Calculated properties

Within HSE06, Ga in place of Ge at the interface of NiGe(101) on Ge(111) (1.79×10¹⁴ per cm²) (remark: a coarse k-mesh; an idealized interface; the same calculation in r2SCAN failed its lab check) is found to have a dopant-induced shift of the electron Schottky barrier of 0.13 eV.

Within r2SCAN+U, MgMn2(PO4)2 in P-1 (at 600 K) is found to have an a-axis lattice thermal conductivity of 2.5 W/m·K, a κ$_{lat}$ (b axis) of 2.5 W/m·K and a LTC along the c-axis of 2.1 W/m·K.